Simulation summary

PBE+D3(BJ) predicts that a Bi-on-Pt substitution (BiPt) (next to 6 Se) in PtSSe [P3m1, #156] (substituted fraction x = 1/8) (remark: doubtful: the moment doesn't fit the electron count, so bands are partly filled on this k-mesh) has a net spin magnetization integrated over the cell of 0.529 μ_B and a highest spin moment of any atom of 0.034 μ_B.
r2SCAN+rVV10 predicts that a Bi-on-Sn substitution (BiSn) (next to 3 S and 3 Se) in PbSn2SSe2 [P3m1, #156] (25% Bi-doped) (remark: doubtful) has a net spin magnetization integrated over the cell of 0.225 μ_B and a highest spin moment of any atom of 0.034 μ_B.